[r2SCAN] MgGa2O4 (magnesium gallate) (R3m, no. 160): enthalpy of formation = -2.36 eV/atom
[PET-OMAD-S (machine-learned potential)] Ti3Nb3C4Si2 (P3m1): enthalpy of formation = -0.80 eV/atom